1. Mg3InO4 (space group Pm-3m): DFT-r2SCAN volume of the conventional unit cell 89.04 Å³, number of atoms in the cell 8
2. BaSnSeO6 (space group P312): DFT-PBEsol conventional cell volume 133.3 Å³, number of atoms in the cell 9, volume per atom 14.81 Å³
3. CsPbBr3 (space group P63/mmc): r2SCAN+rVV10 volume of the conventional unit cell (10 atoms) 388.1 Å³, volume per atom 38.81 Å³
4. Hf3TaN (space group Pm-3m): DFT-r2SCAN unit cell volume (5 atoms) 87.50 Å³
5. CsCrP2Se7 (space group C2): MACE-MPA-0 (machine-learned potential) volume of the conventional unit cell 688.4 Å³, number of formula units Z 2, volume per atom 31.29 Å³
6. GeSi4C5 (space group P3m1): PET-OMAD-S (machine-learned potential) unit cell volume (10 atoms) 106.5 Å³
7. Ti2PbCN2 (space group P3m1): optB88-vdW unit cell volume (Z = 1) 76.18 Å³
8. Sr3Ga2SnGe (space group Imm2): MS-PBEl unit cell volume 419.2 Å³, number of atoms in the cell 14
9. FrV(SO4)2 (space group P-3): r2SCAN+U unit cell volume (Z = 1) 189.5 Å³
10. HfZr3Si4 (space group Pmm2): DFT-PBE unit cell volume 145.4 Å³, number of formula units Z 1
11. t-zirconium dioxide: DFT (LDA) unit cell volume (6 atoms) 64.60 Å³, volume per atom 10.77 Å³
12. MnPd (space group R-3m): PW91 (remark: not the ground state) unit-cell volume (hexagonal axes) 91.98 Å³, number of formula units Z 3
13. NaAgPtF6 (space group P312): PET-MAD-S 1.6+D3(BJ) (machine-learned potential) unit cell volume 132.0 Å³, number of formula units Z 1
14. Co4As3S5 (space group R3): DFT-r2SCAN conventional cell volume (hexagonal axes) 513.0 Å³, number of formula units Z 3, volume per atom 14.25 Å³
15. Mg2AgPd3Al4 (space group P1): DFT-PBEsol volume of the unit cell (10 atoms) 162.1 Å³
16. manganese(II) perrhenate (MnRe2O8) (space group C2/m): r2SCAN+U+rVV10 volume of the conventional unit cell 319.4 Å³, number of formula units Z 2
17. Ag2HgSnSeS3 (space group Cm): r2SCAN+rVV10 volume of the unit cell 400.0 Å³, number of formula units Z 2
18. Sc2InAl3N6 (space group Cm): DFT-PBEsol volume of the conventional unit cell (24 atoms) 241.8 Å³
19. PtSe (space group P42/mmc): r2SCAN+rVV10 unit cell volume (4 atoms) 85.40 Å³
20. YbHf2N2 (space group R-3m): DFT-r2SCAN unit-cell volume (hexagonal axes) 450.3 Å³, number of atoms in the cell 30, volume per atom 15.01 Å³
21. InVGe2 (space group R3m): DFT-PBEsol conventional cell volume (hexagonal axes) 222.6 Å³, number of atoms in the cell 12
22. La11CrNi3Ge6 (space group Cm): DFT-PBE volume of the unit cell (42 atoms) 1120 Å³, volume per atom 26.67 Å³
23. Ga7N5As2 (space group R3m): GFN1-xTB (tight binding) cell volume V (hexagonal axes, 42 atoms) 666.7 Å³, volume per atom 15.87 Å³
24. NbNi3 (space group P21/m): DFT-PBEsol conventional cell volume 190.2 Å³, number of atoms in the cell 16
25. Ti4NbCN4 (space group I4/mmm): DFT-r2SCAN unit cell volume 197.8 Å³, number of atoms in the cell 20
26. BeZrN2 (space group I-42d): DFT-r2SCAN conventional cell volume 161.3 Å³, number of atoms in the cell 16, volume per atom 10.08 Å³
27. Ge4TeSe3 (space group R3m): DFT (LDA) cell volume (hexagonal axes, 24 atoms) 537.6 Å³, volume per atom 22.40 Å³
28. Ba5V2Cr3O14 (space group P3m1): PBE+U conventional cell volume 357.8 Å³, number of atoms in the cell 24
29. HfZr2N3 (space group Cm): DFT-PBEsol cell volume (24 atoms) 279.9 Å³, volume per atom 11.66 Å³
30. NaLi2AsI6 (space group R3): r2SCAN+rVV10 cell volume (hexagonal axes) 975.9 Å³, number of formula units Z 3, volume per atom 32.53 Å³
31. NbWS2Se2 (space group P-6m2): GFN1-xTB (tight binding) unit cell volume 103.9 Å³, number of atoms in the cell 6
32. RbYIn2F6 (space group R3): DFT-PBEsol (remark: doubtful) unit cell volume (hexagonal axes, Z = 3) 635.5 Å³